Computed values

r2SCAN+rVV10, with independent particles predicts that Al5Mn6Si6 in Pmm2 has a film's extinction coefficient k at 365 nm of 2.23 and a film's refractive index n at 365 nm of 4.02.
r2SCAN+U with the gap of HSE06, with independent particles gives PdCuO2 in Pmna a film's extinction coefficient k at 365 nm of 0.81 and a film's refractive index n at 365 nm of 3.46.
r2SCAN, with independent particles predicts that Au3LaSi2 in C2/m has a film's extinction coefficient k at 365 nm of 2.37 and a film's refractive index n at 365 nm of 2.36.
r2SCAN, with independent particles predicts that Sr2Rh4PtB4 in Fmmm has a film's extinction coefficient k at 365 nm of 1.89 and a film's refractive index n at 365 nm of 2.35.
r2SCAN, with independent particles gives Ti2ZrN2 in P-3m1 a film's extinction coefficient k at 365 nm of 2.67 and a film's refractive index n at 365 nm of 1.69.
r2SCAN, with independent particles predicts that Ho2SbO2 in I4/mmm has a film's extinction coefficient k at 365 nm of 0.56 and a film's refractive index n at 365 nm of 2.82.